At the r2SCAN+rVV10 level, TaCo5 [Cmmm] shows a unit cell volume of 138.5 Å³, a number of atoms in the cell of 12 and a volume per atom of 11.54 Å³.
According to DFT-PBE, lanthanum(III) oxide [P6/mmm] has a unit cell volume (Z = 1) of 116.7 Å³.
According to DFT-r2SCAN, Ti2PtAu [P4/mmm] has a conventional cell volume (4 atoms) of 64.40 Å³ and a volume per atom of 16.10 Å³.
According to LAK, Sn [P63/mmc] has a unit cell volume (8 atoms) of 304.3 Å³.
According to DFT-PBEsol, Na2LiCu3Si6 [R32] has a conventional cell volume (hexagonal axes, 36 atoms) of 760.0 Å³.
At the DFT-r2SCAN level, Sc4SiTe3 [P2/c] shows a unit-cell volume (Z = 2) of 391.2 Å³ and a volume per atom of 24.45 Å³.
According to DFT-PBEsol, ZrIrSi [Pnma] has a cell volume V of 189.3 Å³ and a number of atoms in the cell of 12.
According to DFT (LDA), Al3N2As [I-4m2] has a volume of the unit cell of 161.2 Å³ and a number of atoms in the cell of 12.
According to DFT-HSE06, Ge2SnTe3S [Cm] has a volume of the unit cell of 410.0 Å³ and a number of atoms in the cell of 14.
At the PET-MAD-S 1.6 (machine-learned potential) level, Cu3VS2Te2 [Cmm2] shows a unit cell volume of 360.4 Å³, a number of formula units Z of 2 and a volume per atom of 22.53 Å³.
At the DFT-PBE level, Ga4PN3 [P-43m] shows a volume of the conventional unit cell (8 atoms) of 110.6 Å³.
At the PET-OMat-S (machine-learned potential) level, NbCo2 [P6_3/mmc] shows a unit cell volume (12 atoms) of 152.0 Å³.